Computed values

At the PBE level, hexagonal Cs4RbPtAu3 (P63/mmc) shows a magnetic moment of 0.00 μB/formula unit.